Computed values

Q: What does vdW-DF3-opt2 give for WC-type tantalum arsenide?
A: The cell volume is 34.50 Å³, the number of formula units Z is 1 and the volume per atom is 17.25 Å³.

Q: What does PBE+D3(BJ) give for hexagonal MoSSe (P-6m2)?
A: The volume of the unit cell is 110.7 Å³ and the number of atoms in the cell is 6.

Task: estimate the DFT (r2SCAN) result for orthorhombic sodium zinc antimonide (Pbca).
Answer: unit cell volume (Z = 8) 551.8 Å³

Task: estimate the rev-vdW-DF2 result for hexagonal HfS2Te2W (P-6m2).
Answer: unit cell volume (Z = 1) 142.8 Å³ and volume per atom 23.80 Å³